DFT results

1. Rb2Pt(CO3)2 in C2/m: r2SCAN electron effective mass along b 0.33 mₑ, electron effective mass along [001] 4.2 mₑ